Ti2AlN(0001) (P63/mmc)/HfSe2(0001) (P-3m1) interface by r2SCAN+rVV10 with HSE06 band edges (remark: this method failed a lab check: a barrier's change between two metals on one substrate) -> n-type Schottky barrier height 0.17 eV, p-type Schottky barrier height 0.83 eV
BaRh2Si2 (P21/c) by PET-OMAD-S (machine-learned potential) -> mean atomic volume 20.0 Å³/atom
MgAl30O45 (R3), neutral V_Al by DFT-r2SCAN -> change in total cell magnetization due to one vacancy 1 μB
CsSnTeF (P4mm) by DFT-HSE06 -> calculated minimum direct energy gap 0.69 eV
RbMnCrF6 (P312) by r2SCAN+U -> electron effective mass in the ab plane 15 m_0, me*[001] 17 m_0
TlSeO2F (P21/m) by r2SCAN+rVV10 -> minimum selenium–oxygen bond distance d_min 1.65 angstrom, minimum selenium–fluorine bond distance d_min 1.88 angstrom, minimum thallium–oxygen bond distance d_min 2.78 angstrom
Bi2ScGaO6 (P21/c) by r2SCAN shifted to the HSE06 gap -> refractive index along the b axis at 589 nm 2.48, index of refraction at 589 nm almost perpendicular to the ab-plane 2.51, n(589 nm) at 9° from the a axis 2.53
HfZr4Ge4 (P41212) by DFT-r2SCAN -> DOS(EF) 0.60 per eV per atom